First-principles data

[HSE06] RbSrPuCl6 in P-31c: calculated band gap E_g = 3.70 eV
[HISS] silver manganese thallium telluride (AgMn2TlTe4) in I-42m: calculated band gap E_g = 1.72 eV
[HSE12s] LaAuGa6 in P4/mmm: calculated band gap E_g = 0.00 eV
[r2SCAN] intermetallic WFe2Ni in P4/mmm, (001) in-plane biaxial strain of -0.8%: calculated band gap E_g = 0.00 eV
[HSE06] NaCoPO4 in P21/c: calculated band gap E_g = 5.05 eV
[HSE06] intermetallic LaCoAl5 in P4/mmm, P = 4.5 GPa: calculated band gap E_g = 0.00 eV
[HSE06] Cu2ZnGeTe2S2 in C2: calculated band gap E_g = 1.10 eV
[HSE06] chromium vanadium iodide (Cr2VI6) in C2/m: calculated band gap E_g = 1.65 eV
[GW (G₀W₀@r2SCAN)] AgHg2ScSe3S in Cm, lattice fixed to that of AgHg2GaSe3S: calculated band gap E_g = 1.64 eV
[HSE06] YScSi4CN6 in P63mc: calculated band gap E_g = 3.39 eV
[HISS] intermetallic HfMnAu6 in C2/m, +1.2% uniaxial strain parallel to [010]: calculated band gap E_g = 0.00 eV
[GW (G₀W₀@r2SCAN)] ordered BaTe0.8Se0.2 in Immm: calculated band gap E_g = 2.96 eV
[HSE06] Sc4AuC2Bi in P-6m2: calculated band gap E_g = 0.00 eV
[HSE06@PBE] SnGe3O8 in C2/m, -2% uniaxial strain along [100]: calculated band gap E_g = 3.22 eV
[MS2] intermetallic SrGa6 in P4/mmm: calculated band gap E_g = 0.00 eV
[PBE0-1/3] ordered Hf0.75Zr0.25Se2 in P-3m1: calculated band gap E_g = 2.16 eV